First-principles data

According to r²SCAN+rVV10, averaged at 300 K, tetragonal RbPbBr₃ (rubidium tribromoplumbate) [P4/mbm, No. 127] has an average hole effective mass of 0.28 m_e.

According to r²SCAN+rVV10, averaged at 300 K, AgInP2Se6 [R3] has an average hole effective mass of 1.23 m_e.

According to a calculation of effective masses (r²SCAN on HSE06's structure, without spin-orbit coupling), gamma-Si3N4 [Fd-3m] has an average hole effective mass of 0.89 m_e, a m*_DOS,e of 0.84 m_e, an electron effective mass in the lightest direction of 0.40 m_e, an effective electron mass mn* in the direction of largest mass of 0.40 m_e, a splitting between the lowest and next conduction bands at the conduction band minimum of 0.00 eV and a DOS effective mass md* for holes of 7.16 m_e. Measurements on Si3N4 (amorphous) find an electron mass of 0.5 m_e (film, approximate value).

According to r²SCAN+rVV10, averaged at 300 K, orthorhombic ThAsBr [Pmmn, No. 59] has an average hole effective mass of 0.42 m_e.